Simulation summary

Calculations on RuRhCo2Al4 (I4/mmm) with DFT-r2SCAN yield a unit cell volume of 196.6 Å³, a number of atoms in the cell of 16 and a volume per atom of 12.29 Å³.
With PET-OMat-S+D3(BJ) (machine-learned potential), we obtain for Hf3TiS8 (R-3m) a unit cell volume (hexagonal axes, 36 atoms) of 766.3 Å³ and a volume per atom of 21.29 Å³.